Within PBEsol+D3, ordered Na0.5Li0.5O in Cm (remark: doubtful: the cell and its end members may not have kept one structure) is found to have an E_mix (ref. LiO and NaO, both C2/m) of -2.531 meV/atom.